Simulation summary

r2SCAN+rVV10 run on orthorhombic CuInTe4Y2 [Cmcm] finished: compression modulus = 42 GPa